Computed values

InSc₃S₆ (space group R3, rhombohedral), Zr substitutional on Sc (Zr_{Sc}), site 3a at 0 0 0.2, in the growth that favours it most by r2SCAN with HSE06 band edges => formation energy with Fermi level in mid gap -0.35 eV
Nb₃Ta₃Te₂ (space group R-3, rhombohedral), 2 + 2 superlattice by HSEsol => density of states within about 0.4 eV of the Fermi level 0.412 states/eV per atom
RhK₂F₆ (space group P-3m1, trigonal) by r2SCAN and HSE06 => static dielectric constant 6.4
LaBa (space group P-6m2, hexagonal) by HSEsol => lowest optical phonon at the zone centre (negative if imaginary) 37.06 cm⁻¹